K2LaPaSe4 (P2/m) by r2SCAN+rVV10 → sizes of spin moments (with spin-orbit coupling, Pa) 1.28 μB, net spin moment (with spin-orbit coupling) 1.90 μB per formula unit
RbPaVO4 (Imma, no. 74) by r2SCAN+U → sizes of spin moments (with spin-orbit coupling, V) 2.25 μB
NiAuF (Pmn21, no. 31) by DFT-r2SCAN → sizes of spin moments (with spin-orbit coupling, Ni) 1.38 μB
Mn3Fe3Te2O16 (P1) by r2SCAN+U → sizes of spin moments (with spin-orbit coupling, Fe) 3.93 μB, net spin moment (with spin-orbit coupling) 9.00 μB per formula unit